Calculated properties

tetragonal NbZr4Te4(3 1 0) surface (space group I4/m), Te-terminated, with Zr, Te and Zr beneath; r²SCAN; E_surf 0.6 J/m²
orthorhombic Al3AuRu2 (space group Cmmm); PBEsol; K_0 198 GPa
MnPt7 (space group Fm-3m); r²SCAN; volume scaling exponent of the magnetic moment 0.31; bulk modulus under hydrostatic loading 249 GPa
monoclinic SnBa4TeBr2 (space group P2/m); r2SCAN+rVV10; volume 41 Å³/atom
monoclinic URb2Cs3O6 (space group C2/m); r²SCAN; DOS at E_F 0.24 per eV per atom
tetragonal Al5Ni4Co3Ti2 (space group P4mm); HSE06; average DOS within approximately ±0.4 eV of the Fermi level 0.379 states/eV per atom
amorphous Hf58Zr34Ti8 oxide; r2SCAN with HSE06's shift (remark: a learned potential made the glass); calculated E_g (Tauc) 4.519 eV; refractive index n at λ = 633 nm 2.133
rhombohedral SnIn4CuS8 (space group R3m); r²SCAN; DOS at E_F 0.18 per eV per atom
hexagonal PtMgNd (space group P-62m); r²SCAN; Nd 5d electron count per atom (filled states) 2.4; band center ε_5d − E_F of occupied Nd states -2.42 eV; Pt 5d electron count per atom (filled states) 9.2; band center ε_5d − E_F of occupied Pt states -3.46 eV
cubic Ga4Fe8WV3 (space group Pm-3m); r²SCAN; largest local moment 2.16 μB; volume magnetization μ_0M 0.00 T; absolute value of the spin polarization at E_F 0.00 %
monoclinic Y6Si2BiTe3 (space group C2/m); r2SCAN+rVV10 (remark: metallic, and in good metals electrons carry most of the heat); Pugh ratio (K/G) 1.55; P-wave velocity V_P 4.58 km s⁻¹; shear sound velocity 2.70 km s⁻¹; v_m 2.99 km s⁻¹; Debye temperature (Θ_D) 292 K; minimum lattice thermal conductivity κ_min 0.60 W m⁻¹ K⁻¹
1T-palladium diselenide, isolated sheet, 4 monolayers; rVV10; cleaving energy 0.8 J/m²